| Crystal | Symmetry | Case | Method | Remark | Work function [eV] |
|---|---|---|---|---|---|
| Ba2 Co1 N2 | - | (001) thin film, ~13 Å thick, indexed on the ordered crystal's axes, outermost N replaced by P | LDA | - | 1.68 |
| B2 PdAl | Pm-3m | (111) surface, ending in Pd over Al | r2SCAN | - | 4.46 |
| Cu1 Ga2 Nb1(001) slab | P4/mmm, tetragonal | terminated by 2 Ga over NbCu | r2SCAN | - | 4.75 |
| Ca1 S2 Y1(110) slab | P4/mmm, tetragonal | thickness t = 8.3 Å | PBEsol | doubtful | 2.27 |
| Cu3 O1 P1 Se3(110) slab | Cm, monoclinic | terminated by half a layer of Se over CuSe | r2SCAN | - | 5.31 |
| Mo3 Si4 Zr2(010) slab | P2_1/c, monoclinic | thickness t = 10.1 Å | r2SCAN+SOC | - | 3.65 |
| Ca1 In1(100) slab | Pm-3m, cubic | terminated by half a layer of Ca over In | r2SCAN | - | 2.72 |
| L10 TiRh(001) slab | - | terminated by half a layer of Ti over Rh | r2SCAN | - | 2.72 |
| UFe3B2 | P6/mmm | (11-20) surface, ending in UFeB2 over 2 Fe | r2SCAN | - | 3.44 |
| NaFe4N4 | P-3m1 | (10-10) surface | r2SCAN | - | 3.68 |
| MoPt | Pmma | (001) surface | r2SCAN | - | 5.15 |
| Heusler Ni2ZrGa | Fm-3m | (111) surface, ending in Zr over Ni | r2SCAN | - | 2.69 |